Calculated properties

KFeSe2O8 in P321 | PBE+U | unit cell volume: 199.3 Å³ | number of atoms in the cell: 12
Si3Te4 in R-3m | rVV10 | unit cell volume (hexagonal axes): 568.0 Å³ | number of atoms in the cell: 21